First-principles data

SnNb₁₂Ge₃ (No. 202), spin-orbit: if heavy by Eliashberg theory (on r2SCAN's linear response, with PBEsol's spin-orbit correction) → isotropic Eliashberg Tc 22.8 K, anisotropic Eliashberg Tc (r2SCAN, with any spin-orbit correction) 25.1 K, electron-phonon coupling strength 1.69, r2SCAN logarithmically averaged phonon energy ħω_log, with the spin-orbit coupling correction if any 15.4 meV, Sommerfeld coefficient γ (r2SCAN, SOC-corrected where applicable) 127.54 mJ/(mol K²), London magnetic penetration depth of the defect-free crystal (r2SCAN plus any SOC correction) 102 nm